Simulation summary

According to BLYP, Rh1 Ta2 V3 (No. 166) has a cell volume V (hexagonal axes) of 283.5 Å³ and a number of atoms in the cell of 18.